CeZnSbN in P4/nmm, no. 129 by r²SCAN => formation energy from the elements -1.01 eV atom⁻¹
CsRbPbCl4 in I4mm by r2SCAN+rVV10 => formation energy from the elements -1.91 eV atom⁻¹
Zn2Nb2Te5 in P1, no. 1 by r2SCAN+rVV10 => formation energy from the elements -0.49 eV atom⁻¹
CsRbAg2Cd2Se4 in P-4m2, no. 115, 2 + 2 superlattice by PBEsol => formation energy from the elements -0.67 eV atom⁻¹
MgY3C in Pm-3m by PBEsol => formation energy from the elements -0.23 eV atom⁻¹
YZn4 in I4/mmm, no. 139 by r²SCAN => formation energy from the elements -0.28 eV atom⁻¹
BeHg3STe3 in Amm2, no. 38 by PET-OMat-S (machine-learned potential) => formation energy from the elements -0.18 eV atom⁻¹
Ni6SiSe2 in I4mm, no. 107 by r²SCAN => formation energy from the elements -0.32 eV atom⁻¹
Zn2HfSnO6 in R3, no. 146, 2 + 2 superlattice by optB88-vdW (remark: doubtful: it includes the strain energy of another functional's geometry) => formation energy from the elements -2.33 eV atom⁻¹
Lu2Hf2O5Se2 in I4/mmm by MACE-MPA-0 (machine-learned potential) => formation energy from the elements -3.17 eV atom⁻¹
C4H6N2O in C2/c by r2SCAN+rVV10 => formation energy from the elements -0.23 eV atom⁻¹
Hf2TiB2 in Immm by r²SCAN => formation energy from the elements -0.60 eV atom⁻¹
In3Se4S in Cm, no. 8 by r2SCAN+rVV10 => formation energy from the elements -0.57 eV atom⁻¹
NbPt2 in I4/mmm, no. 139 by r²SCAN => formation energy from the elements -0.75 eV atom⁻¹
KAlOS in Cmce by r2SCAN+rVV10 => formation energy from the elements -2.17 eV atom⁻¹
SrInAs in P3m1 by r²SCAN => formation energy from the elements -0.87 eV atom⁻¹